{"compound": "ZnSr2N2", "space_group": "I4/mmm, tetragonal", "system": "600 K", "method": "r2SCAN meta-GGA", "median phonon mean free path for heat conduction [nm]": 10, "median speed of heat-carrying phonons [km s⁻¹]": 2.5, "median phonon scattering time for heat-carrying modes [ps]": 4.4}